Ni2PtAl3 in P3m1 (+0.5% biaxial strain in the (10-10) plane) was studied in rVV10, where its computed band gap equals 0.00 eV. Within MN15-L, MnGa2S2Se2 in P1, triclinic is found to have a net moment of 0.71 μB/atom. Y8CoGa2 in C2/m, monoclinic was studied in r²SCAN, where its bulk modulus equals 51 GPa. Within r²SCAN, Cu2ZnSnSeS3 in P1, triclinic is found to have an electron mass (at 28° from the normal to the ac plane) of 0.11 m_e, an electron mass (at 26° from c) of 0.12 m_e and an electron mass (at 5° from the normal to the bc plane) of 0.13 m_e. Within r²SCAN, Na4NpO5 in I4/m, tetragonal is found to have a computed band gap of 2.09 eV. CrMn4Si2 in P4/nmm, tetragonal was studied in r²SCAN, where its energy of formation equals -0.24 eV/atom. SrPt2AlSi in I-4m2 was studied in r²SCAN, where its mean Bader charge (Sr) equals 1.42 e, its mean Bader charge (Pt) equals -2.10 e, its mean Bader charge (Al) equals 1.97 e and its mean Bader charge (Si) equals 0.82 e. SbF5 in C2/c was studied in r²SCAN+rVV10, where its energy above hull equals 10 meV/atom, its cohesive energy equals 3.63 eV/atom, its density equals 4.35 g/cm³ and its formation energy with spin-orbit coupling equals -2.421 eV/atom. Within r²SCAN, CaFe4Ga8 in I4/mmm is found to have a magnetisation of 0.53 T and a spin polarisation at Fermi level of -39 %. Within r²SCAN+rVV10 with HSE06 band edges, a lead dopant on a thallium site in Rb3Tl2I5 in C2/m, monoclinic (in the growth limit that most favours this defect) is found to have a formation energy with Fermi level in mid gap of 0.31 eV. Within r²SCAN, ScRhZn4 in F-43m, cubic is found to have a bulk modulus of 133 GPa. Within r²SCAN, Ca2MgRhO6 in P21/c is found to have a hole mass (along b) of 3.0 m_e, a hole mass (at 7° from the normal to the ab plane) of 3.0 m_e and a hole mass (at 7° from a) of 4.5 m_e. Within r²SCAN+U, WBO3 in P63/m is found to have a net moment of 0.00 μB/atom. TiNb2V in F-43m was studied in MACE-MPA-0 (machine-learned potential), where its lowest optical phonon at the zone centre (negative if imaginary) equals 107.8 cm⁻¹. La6PdSn2 in P-62m, hexagonal was studied in r²SCAN, where its field gradient Vzz (Pd) equals 10.0 ×10²¹ V/m², its field gradient's asymmetry (Pd) equals 0.27, its quadrupole coupling size (Pd) equals 160 MHz, its highest NQR line (Pd) equals 47.3 MHz, its field gradient Vzz (Sn) equals 3.15 ×10²¹ V/m² and its field gradient's asymmetry (Sn) equals 0.32. The (211) surface of Zn4P6N12S in I-43m (ending in half a plane of N over 2 P, from the bulk band edges) was studied in r²SCAN, where its surface electron affinity equals 2.23 eV. Within r²SCAN, SrPd3 in R-3m, rhombohedral is found to have a permittivity at 633 nm (ε1) of -3.5 and a permittivity at 633 nm (ε2) of 20. Ni2CoTe4 in Imma, orthorhombic was studied in r²SCAN, where its shear modulus equals 38.8 GPa, its Young's modulus equals 101 GPa, its Poisson ratio equals 0.31, its density equals 7.65 g/cm³, its hydrostatic bulk modulus equals 87.7 GPa and its universal anisotropy index equals 0.06. Within r²SCAN, for its lowest face, Sc10C5Sb4HF in P3m1, trigonal is found to have a surface energy of 0.30 J/m² and a work function of 3.66 eV. Within r²SCAN, ordered Zr0.8Ti0.2Zn in P4/mmm, tetragonal is found to have a bulk modulus of 114 GPa. SnGeS3 in P2_1/c, monoclinic was studied in r²SCAN+rVV10 and r²SCAN, where its strongest infrared line equals 342 cm-1, its strongest infrared line's intensity equals 287 km/mol, its total infrared intensity equals 2018 km/mol and its highest polar longitudinal frequency equals 439 cm-1. Yb2Cu4As3 in P-62m, hexagonal was studied in r²SCAN, where its interband ε2 (3 eV) equals 15 and its interband ε2 (5 eV) equals 8.2. Within HSE06 + SOC, electrons in BiScO4 in Cmmm is found to have a highest power factor over relaxation time (300 K) of 2.2 ×10¹⁰ W/(m K² s), a highest power factor over relaxation time (600 K) of 6.3 ×10¹⁰ W/(m K² s) and a highest power factor over relaxation time (900 K) of 15 ×10¹⁰ W/(m K² s). Mobile electrons in kieserite-type MgSeO4·H2O was studied in HSE06 + SOC, where its Seebeck coefficient at 900 K (doping 1e+18 per cm³) equals -554 μV/K, its Seebeck coefficient at 900 K (doping 1e+19 per cm³) equals -357 μV/K and its Seebeck coefficient at 900 K (doping 1e+20 per cm³) equals -172 μV/K.